- BaMgPt2O6 (C2221): r2SCAN unit cell volume 601.2 Å³, number of formula units Z 4, volume per atom 15.03 Å³
- H₂O₄SiSr (Fdd2): r2SCAN cell volume (64 atoms) 694.4 Å³
- Sr₂Sc intermetallic (R3̄m): r2SCAN+SOC conventional cell volume (hexagonal axes) 380.4 Å³, number of formula units Z 3
- HfPtPdZn (I-4m2): AM05 unit cell volume 123.6 Å³, number of atoms in the cell 8
- Pb3Mg5S8 (P3m1): PBEsol cell volume V 420.3 Å³, number of atoms in the cell 16, volume per atom 26.27 Å³
- WMo (Amm2): PET-OMat-S (machine-learned potential) cell volume V 191.8 Å³, number of atoms in the cell 12
- Na₂MgPb intermetallic (P6₃/mmc): MACE-MPA-0 (machine-learned potential) unit cell volume (Z = 2) 232.4 Å³, volume per atom 29.05 Å³
- La₂W₂O₉ (lanthanum tungsten oxide) (P1̄): r2SCAN+rVV10 cell volume V 345.3 Å³, number of atoms in the cell 26
- GdScS₃ (gadolinium scandium sulfide) (Pnma): PBE unit cell volume 434.2 Å³, number of formula units Z 4
- VMo2 (P-3m1): WC cell volume (Z = 1) 44.03 Å³
- C₄MoSi₂W (P3m1): BLYP conventional cell volume (8 atoms) 97.41 Å³, volume per atom 12.18 Å³
- Tl₃CuNb₂Se₁₂ (thallium copper niobium selenide) (P2₁/c): optB86b-vdW cell volume V (Z = 4) 1900 Å³